crystal; symmetry; case; method; remark; result
BaHfP2O8; C2/m; -0.75% uniaxial strain along [001]; r²SCAN; -; "lowest ω_opt(Γ) (< 0 if imaginary) 47.18 1/cm; mean high-frequency relative permittivity 2.835; orientationally averaged refractive index in the long-wavelength limit 1.684"
tetragonal TaNbVRh; #99; -; r²SCAN; -; "absolute value of eQV_zz/h at the niobium nucleus 1.69 MHz; maximum niobium nuclear quadrupole resonance (NQR) frequency 0.281 MHz; principal component of the electric field gradient at the vanadium site 3.94 ×10²¹ V/m²; EFG asymmetry (V) 0.00; absolute value of eQV_zz/h at the vanadium nucleus 4.96 MHz; maximum vanadium nuclear quadrupole resonance (NQR) frequency 1.06 MHz"
ScRh3 on BeTe(001); -; -; r²SCAN; -; γ_int 0.26 J m⁻²
triclinic CsYSe3O8; #2; -; r²SCAN; -; "energy above the ground-state hull 0.0 meV atom⁻¹; E_coh 4.35 eV/atom; theoretical density 4.34 g/cm³"
monoclinic C14H16N2; #14; -; r2SCAN+rVV10; -; stiffness matrix element C46 -1.0 GPa
orthorhombic RbKPtTe2; #44; -; HSE; -; calculated VBM–CBM gap 1.61 eV
orthorhombic CaSn3S4; #65; -; r²SCAN; -; "electron occupation of the 5s subshell per tin atom 1.9; centroid of the occupied Sn 5s PDOS (E_F = 0) -6.43 eV; electron occupation of the 5p subshell per tin atom 1.6; electron occupation of the 3p subshell per sulfur atom 4.8; centroid of the occupied S 3p PDOS (E_F = 0) -3.91 eV"
monoclinic SnTeS; #14; -; DD-r2SCANH with spin-orbit coupling; -; calculated VBM–CBM gap 1.76 eV
orthorhombic BaZnBi3; #31; -; r2SCAN+rVV10; -; mean atomic volume 32.2 Å³/atom
cubic aluminum orthoniobate (AlNbO4); #216; -; r2SCAN+D3(BJ)-ATM; doubtful; hole effective mass (harmonic mean over directions) 2.349 mₑ
monoclinic K2PbHfTe4; #10; P = 2 GPa; HSE; -; "lattice parameter a 7.788 Å; unit-cell parameter b 4.312 Å; unit cell dimension c 8.263 Å; theoretical density 6.080 g/cm³; mean nearest-neighbor separation 3.062 Å; shortest Hf–neighbor distance in the first coordination shell 2.865 Å"
tetragonal NaAgGaAlO4; #82; -; GGA-PBEsol; -; formation energy from the elements -1.91 eV/atom
monoclinic CuPSe4; #15; electrons as charge carriers; r2SCAN with spin–orbit coupling; The undoped crystal's own electrons and holes change the coefficient by 10 μV/K or more up to 10¹⁸ per cm³ at 600 K and up to 10¹⁹ at 900 K, and the second set's often at heavier doping and lower temperature too. Those values hang on the gap, and on giving electrons and holes the same relaxation time. r2SCAN usually makes a gap too narrow. HSE06 gives these bands a gap of 1.24 eV; "(S²σ/τ)_max at room temperature 17 ×10¹⁰ W/(m K² s); (S²σ/τ)_max at T = 600 K 31 ×10¹⁰ W/(m K² s); (S²σ/τ)_max at T = 900 K 37 ×10¹⁰ W/(m K² s)"
Mo3Ge(100) [Pm-3n]/C(100) [Fd-3m] interface; -; -; r2SCAN+rVV10; this method failed a lab check: work of separation; W_sep 4.37 J m⁻²
wurtzite AlN; P63mc; S on N's site next to interstitial N; r²SCAN; -; "complex binding energy for S_{N}^+ + N_{i}^0 ⇌ (S_{N}–N_{i})^+ (positive = bound) -0.30 eV; complex binding energy for S_{N}^+ + N_{i}^- ⇌ (S_{N}–N_{i})^0 (positive = bound) 0.85 eV"
RbCrV2O7; P2/c; (210) surface, ending in 2 O over O; r2SCAN+U; -; "filled surface-state level above E_v 0.41 eV; isotropic part of the surface stress tensor (positive for tension) 0.7 N/m"
orthorhombic calcium metaborate (CaB2O4); #60; -; HSE; -; "high-frequency dielectric constant ε_∞ 2.61; min ω_opt(Γ) 75 1/cm; highest optical phonon frequency for q → 0 including the nonanalytic term 1623 1/cm"
cubic CaCu3Ga2Sb2O12; #201; -; r²SCAN; -; formation energy from the elements -1.65 eV/atom
(N2H6)(C2O2N8); P-1; -; r2SCAN+rVV10; -; "mean Bader effective charge Q_B of C 1.04 e; mean Bader effective charge Q_B of H 0.54 e; mean Bader effective charge Q_B of O -0.66 e; mean Bader effective charge Q_B of N -0.40 e"
orthorhombic BiCu3O2(SeO3)2I; #59; temperature: 300 K; r2SCAN+rVV10; -; "single-grain lattice thermal conductivity κ_l (a axis, 100 nm grain) 1.9 W/mK; lattice thermal conductivity κ_L of an individual 100 nm crystallite along the b axis 2.1 W/mK; c-axis lattice thermal conductivity of a single 100 nm grain 0.85 W/mK"
NaSn8Ge22MoTe32; Cm; -; r2SCAN+rVV10; -; mean atomic volume 28.6 Å³/atom
WCrNi6; Pmm2; +1% uniaxial strain along [010]; GGA-PBEsol; -; mean atomic volume 11.1 Å³/atom
monoclinic SnPtS2TeSe; #12; ε_[010] = +2.4%, uniaxial; rVV10; -; lowest ω_opt(Γ) (< 0 if imaginary) 60.98 1/cm
ZrS2; P63mc; -; HSE06 with spin–orbit coupling; -; "undoped thermopower at 900 K with ∇T along a -602 μV K⁻¹; intrinsic S_cc(900 K) 1053 μV K⁻¹"
rhombohedral LaNi2RuGa4; #166; -; r²SCAN; -; "lightness (L*) 76; CIELAB a* 0.00; b* 1; CIELAB chroma C* 1"
cubic Sc2IrCu; #225; -; r²SCAN; metallic, and in good metals electrons carry most of the heat; "κ_e (Wiedemann–Franz, 300 K) 55 W/mK; K/μ 2.83; longitudinal sound velocity 4.82 km s⁻¹; transverse sound velocity 2.37 km s⁻¹; v_m 2.66 km s⁻¹; θ_Debye 309 K; κ_min 0.81 W/mK"
tetragonal Sc2Fe5GeB2; #127; -; r²SCAN; -; "ħω_p 3.19 eV; Fermi velocity v_F (rms) 3.14 ×10⁵ m/s; ρλ 18.3 ×10⁻¹⁶ Ω m²; minimum plasma energy ħω_p 2.50 eV; highest plasma frequency ω_p in any direction 4.24 eV; figure of merit ρλ along the optimal transport axis 11.9 ×10⁻¹⁶ Ω m²"
WZ indium monophosphide; -; -; r2SCAN+rVV10; -; "principal component of the electric field gradient at the indium site 0.30 ×10²¹ V/m²; EFG asymmetry (In) 0.00; absolute value of eQV_zz/h at the indium nucleus 5.65 MHz; maximum indium nuclear quadrupole resonance (NQR) frequency 0.942 MHz; principal component of the electric field gradient at the phosphorus site 0.30 ×10²¹ V/m²; EFG asymmetry (P) 0.00"
rhombohedral Y5C; #166; -; r²SCAN; -; "normalized volume derivative of the magnetic moment, (V/M)(dM/dV) 0.74; bulk modulus of elasticity 49.3 GPa"
monoclinic Mg4Zn8S11N; #8; -; r²SCAN; -; "calculated largest gap near E_F 2.778 eV; calculated HOMO-LUMO gap 0.000 eV"
VRh3Ge2; Imma; -; r²SCAN; -; Fermi-level density of states 0.34 per eV per atom
triclinic C7H7Cl2NO2S; #2; -; r2SCAN+rVV10 shifted to the HSE06 gap; -; "energy at which direct absorption first reaches 1 per micrometre 4.80 eV; calculated optical absorption onset relative to E_g 0.21 eV; energy at which direct absorption first reaches 10 per micrometre 4.94 eV; α at 589 nm (direct transitions only) 0.00 per μm; ideal solar cell efficiency η (thickness L = 0.5 μm, direct absorption) 0.0 %"